First-principles data

We ran r2SCAN shifted to the HSE06 gap + spin-orbit coupling on Na8As2Po (space group Immm) and found that its calculated offset of the absorption onset above the band gap is 0.16 eV, its photon energy hν at the 10 per micron onset of direct absorption is 2.35 eV, its direct-transition absorption coefficient α(589 nm) is 8.0 per μm and its ideal solar cell efficiency η (thickness L = 0.5 μm, direct absorption) is 20.1 %.

When orthorhombic BiCdSrBaAs (space group Cmc2<sub>1</sub>) is calculated with r2SCAN+rVV10 shifted to the HSE06 gap, the calculated offset of the absorption onset above the band gap is 0.31 eV, the photon energy hν at the 10 per micron onset of direct absorption is 1.98 eV, the direct-transition absorption coefficient α(589 nm) is 12 per μm and the ideal solar cell efficiency η (thickness L = 0.5 μm, direct absorption) is 15.4 %.